First-principles data

Task: estimate the r2SCAN with HSE06's shift result for amorphous Ge37As24Sb8Te31 (remark: a learned potential made the glass; this method failed a lab check: Tauc gap, between like materials).
Answer: computed Tauc gap 0.450 eV

Task: estimate the r2SCAN with HSE06's shift result for amorphous As$_{24}$Ge$_{35}$Se$_{41}$ (remark: a learned potential made the glass; this method failed a lab check: Tauc gap, between like materials).
Answer: computed Tauc gap 1.145 eV

Q: What does r2SCAN with HSE06's shift give for amorphous Al$_{0.77}$B$_{0.18}$Si$_{0.05}$O$_{1.525}$ (remark: a learned potential made the glass)?
A: The computed Tauc gap is 5.911 eV and the refractive index n at λ = 633 nm is 1.646.

Q: What does r2SCAN with HSE06's shift give for amorphous Ge$_{10}$Sb$_{24}$Se$_{66}$ (remark: a learned potential made the glass; this method failed a lab check: Tauc gap, between like materials)?
A: The computed Tauc gap is 1.467 eV.

Q: What does r2SCAN with HSE06's shift give for amorphous Ga25As24Ge20Se31 (remark: a learned potential made the glass; this method failed a lab check: Tauc gap, between like materials)?
A: The computed Tauc gap is 0.906 eV.

Task: estimate the r2SCAN with HSE06's shift result for amorphous WO$_3$/In$_2$O$_3$-doped SnO$_2$ (13.3 mol% WO$_3$ and 10.5 mol% In$_2$O$_3$) (remark: a learned potential made the glass).
Answer: computed Tauc gap 2.90 eV and refractive index n at λ = 633 nm 2.071

Task: estimate the r2SCAN with HSE06's shift result for amorphous Ta66Nb20Si7Zr7 oxide (remark: a learned potential made the glass).
Answer: computed Tauc gap 4.362 eV and refractive index n at λ = 633 nm 2.046

Q: What does r2SCAN with HSE06's shift give for amorphous As$_8$Si$_{22}$Te$_{70}$ (remark: a learned potential made the glass; this method failed a lab check: Tauc gap, between like materials)?
A: The computed Tauc gap is 0.825 eV.

Task: estimate the r2SCAN with HSE06's shift result for amorphous Ge$_5$Sb$_7$Se$_{88}$ (remark: a learned potential made the glass; this method failed a lab check: Tauc gap, between like materials).
Answer: computed Tauc gap 1.313 eV

Q: What does r2SCAN with HSE06's shift give for amorphous Sb$_{47}$Se$_{53}$ (remark: a learned potential made the glass; this method failed a lab check: Tauc gap, between like materials)?
A: The computed Tauc gap is 1.173 eV.

Task: estimate the r2SCAN with HSE06's shift result for amorphous La$_{0.85}$Ta$_{0.09}$Hf$_{0.06}$O$_{1.62}$ (remark: a learned potential made the glass).
Answer: computed Tauc gap 4.984 eV and refractive index n at λ = 633 nm 2.080

Q: What does r2SCAN with HSE06's shift give for amorphous ZrO$_2$-Ta$_2$O$_5$-HfO$_2$-La$_2$O$_3$ (23.5 mol% HfO$_2$, 19.6 mol% Ta$_2$O$_5$ and 11.1 mol% La$_2$O$_3$, balance ZrO$_2$) (remark: a learned potential made the glass)?
A: The computed Tauc gap is 4.958 eV and the refractive index n at λ = 633 nm is 2.129.

Task: estimate the r2SCAN with HSE06's shift result for amorphous Y$_2$O$_3$-doped HfO$_2$ (19 mol% Y$_2$O$_3$) (remark: a learned potential made the glass).
Answer: computed Tauc gap 5.432 eV and refractive index n at λ = 633 nm 2.055